TaRu5Si4 [#123] | HSEsol (remark: doubtful) | lowest ω_opt(Γ) (< 0 if imaginary) -34.94 cm-1
AgZnSbO4 [I-4] | DFT-PBEsol | lowest ω_opt(Γ) (< 0 if imaginary) 42.15 cm-1
mercuric selenide [#62] | PET-OMAD-S+D3(BJ) (machine-learned potential) (remark: doubtful: it relaxed to a cell whose proportions differ from the given one's by over 8%) | lowest ω_opt(Γ) (< 0 if imaginary) 21.57 cm-1
Nb4Ti2Mo3 [#164] | MACE-MPA-0 (machine-learned potential) | lowest ω_opt(Γ) (< 0 if imaginary) 109.4 cm-1